Calculated properties

Compound & Space group & Functional & Remark & Result \\
\hline
perovskite KZnF$_3$ & - & r²SCAN & - & volume of the conventional unit cell 66.25 Å³; number of atoms in the cell 5 \\
MgO$_{2}$V & C2/m, No. 12 & GGA-PBEsol & - & volume of the conventional unit cell (Z = 2) 74.29 Å³; volume per atom 9.287 Å³ \\
ZrPt2Sn & P42/mmc & HSE & - & volume of the conventional unit cell 299.5 Å³; number of formula units Z 4; volume per atom 18.72 Å³ \\
Ag$_{2}$CdGeSe$_{4}$ & Pc, No. 7 & r²SCAN+rVV10 & - & volume of the conventional unit cell 415.4 Å³; number of atoms in the cell 16 \\
LiO$_{12}$Sr$_{4}$Ta$_{3}$ & Im-3m, No. 229 & mBEEF & - & volume of the conventional unit cell 522.8 Å³; number of formula units Z 2 \\
GeS$_{2}$ & P4$_{2}$/nmc, No. 137 & PBEsol+D3(BJ) & doubtful: it relaxed to a cell whose proportions differ from the given one's by over 8% & volume of the conventional unit cell 124.5 Å³; number of formula units Z 2 \\
Sn$_{5}$SrTe$_{6}$ & C2/m, No. 12 & r²SCAN+rVV10+SOC & - & volume of the conventional unit cell (Z = 2) 788.2 Å³ \\
CN$_{3}$Nb$_{2}$Ti$_{2}$ & P4mm, No. 99 & HSE & - & volume of the conventional unit cell 80.80 Å³; number of atoms in the cell 8 \\
AlGa$_{3}$P$_{2}$Sb$_{2}$ & R3m, No. 160 & r²SCAN & - & volume of the conventional unit cell (hexagonal axes) 589.6 Å³; number of formula units Z 3 \\
ordered Al$_{0.25}$In$_{0.5}$Ga$_{0.25}$N & Pm, No. 6 & GGA-PBE & - & volume of the conventional unit cell (8 atoms) 108.6 Å³ \\
AlGa4NSb4 & R3m & PET-OMAD-S (machine-learned potential) & - & volume of the conventional unit cell (hexagonal axes, Z = 3) 736.3 Å³ \\
B$_{3}$Hf$_{3}$Sb$_{2}$ & P-3m1, No. 164 & r²SCAN & - & volume of the conventional unit cell 256.5 Å³; number of formula units Z 2; volume per atom 16.03 Å³ \\
HRhS$_{2}$ & Pmn2$_{1}$, No. 31 & r²SCAN+D3(BJ) & - & volume of the conventional unit cell 125.0 Å³; number of formula units Z 2 \\
InNi$_{6}$Zn$_{3}$ & P2$_{1}$/m, No. 11 & r²SCAN+rVV10 & - & volume of the conventional unit cell 237.4 Å³; number of atoms in the cell 20; volume per atom 11.87 Å³ \\
Dy2S3 & Pnma & SCAN & - & volume of the conventional unit cell (Z = 4) 424.0 Å³ \\
CuInO & Cmme, No. 67 & GGA-PBEsol & - & volume of the conventional unit cell 204.2 Å³; number of atoms in the cell 12; volume per atom 17.02 Å³ \\
PtAuAgIn & P42/mmc & optB88-vdW & - & volume of the conventional unit cell 146.1 Å³; number of atoms in the cell 8 \\
AsBaCa$_{2}$P & P4mm, No. 99 & PET-MAD-S 1.6 (machine-learned potential) & - & volume of the conventional unit cell (5 atoms) 182.8 Å³ \\
CaNbP & P4/nmm, No. 129 & OFR2 & - & volume of the conventional unit cell 118.5 Å³; number of formula units Z 2; volume per atom 19.75 Å³ \\
LaNi$_{2}$Sc & Amm2, No. 38 & MACE-MPA-0 (machine-learned potential) & - & volume of the conventional unit cell 158.1 Å³; number of atoms in the cell 8; volume per atom 19.77 Å³ \\
Ca$_{2}$Ni$_{2}$O$_{10}$Ta$_{3}$ & Fmm2, No. 42 & PBE+U & - & volume of the conventional unit cell (Z = 4) 855.4 Å³ \\
AlMoRu$_{2}$ & P4/mmm, No. 123 & SCAN+rVV10 & - & volume of the conventional unit cell 54.81 Å³; number of atoms in the cell 4 \\
O$_{3}$Sr$_{2}$Zn & Pnma, No. 62 & MACE-MPA-0 (machine-learned potential) & - & volume of the conventional unit cell (Z = 4) 363.8 Å³; volume per atom 15.16 Å³ \\
Au$_{4}$GeSb$_{3}$ & Pm-3m, No. 221 & GAM & - & volume of the conventional unit cell (Z = 1) 200.7 Å³ \\